crystal, space group, system, functional, remark, result
w-BN, P63mc, Si on N's site, r²SCAN with HSE06 band edges, further charges may be stable, acceptor ionization energy (0/-) 2.97 eV; (0/-) defect level below the bottom of the conduction band 3.56 eV
Ga4SnSb2Te, No. 121, T = 300 K, r²SCAN+rVV10, -, percentage ratio of third-order to harmonic forces under classical thermal sampling 18; 4ph percentage of the scattering rate of heat-carrying modes 13; tunnelling contribution as a percentage of thermal conductivity 1
BaGa2GeS6, No. 15, -, r²SCAN+rVV10, -, electric field gradient V_zz at Ba -6.79 ×10²¹ V/m²; barium electric field gradient (EFG) asymmetry parameter 0.96; unsigned quadrupole coupling constant (QCC) of Ba 38.8 MHz; highest pure quadrupole resonance frequency of barium 22.1 MHz; electric field gradient V_zz at Ga -4.51 ×10²¹ V/m²; gallium electric field gradient (EFG) asymmetry parameter 0.63
Ge5Te6, No. 164, "temperature: 300, grain: 20", r²SCAN+rVV10, -, four-phonon scattering fraction for heat-carrying modes at 300 K from the Boltzmann transport equation with r2SCAN 11.8 %; phonon MFP at 50% of cumulative κ_L at 300 K from the Boltzmann transport equation with r2SCAN 10.8 nm
LaSc6Zr2, P-6m2, -, r2SCAN, -, La local moment 0.08 μ_B
orthorhombic Zr3N4, -, -, r2SCAN, -, most intense Raman peak 61 cm^-1; strongest Raman peak area as % of total spectral area 18; scattering efficiency of the strongest Raman-active phonon 1500 ×10⁻⁹ per cm per sr; sum of the scattering efficiencies of all Raman lines 8700 ×10⁻⁹ per cm per sr; average electronic contribution to the dielectric constant 9.64
Ca4Zn3F14, No. 189, -, r2SCAN, -, hull distance 46 meV atom⁻¹; atomization energy per atom 4.68 eV atom⁻¹; density ρ 4.14 g/cm3
Ga2Al4P3Sb3, No. 115, ordered P-4m2 structure with 22% unlike-atom pairs, r2SCAN, -, formation enthalpy -0.38 eV atom⁻¹
4H-BaMnO3, -, -, r²SCAN+U shifted to the HSE06 gap, -, n_⊥c (λ = 589 nm) 2.40; RI at 589 nm (along c) 2.56
a-Ta-Si-O (cation ratio Ta:Si = 72:28), -, -, r²SCAN+rVV10, a learned potential made the glass; this method failed its lab check; its conductivities tend to be low, harmonic (Allen-Feldman) thermal conductivity at 100 K 0.327 W/mK; harmonic (Allen-Feldman) thermal conductivity at 150 K 0.431 W/mK; harmonic (Allen-Feldman) thermal conductivity at 200 K 0.504 W/mK; harmonic (Allen-Feldman) thermal conductivity at 250 K 0.560 W/mK; harmonic (Allen-Feldman) thermal conductivity at 400 K 0.664 W/mK; harmonic (Allen-Feldman) thermal conductivity at 500 K 0.702 W/mK
corundum-type In2O3, R-3c, "Ca substituting for In, 1 in 16", PBEsol, -, total spin moment m_s of the cell 1 μ_B; highest spin moment of any atom 0.071 μ_B
Sr2RhIrZn6, No. 166, -, r2SCAN, -, plasma frequency 3.52 eV; RMS Fermi velocity 5.77 ×10⁵ m/s; figure of merit ρ_0λ 23.7 ×10⁻¹⁶ Ω m²; lowest plasma frequency ω_p 3.23 eV; largest principal plasma frequency 4.03 eV; resistivity–mean free path product along the best axis 18.5 ×10⁻¹⁶ Ω m²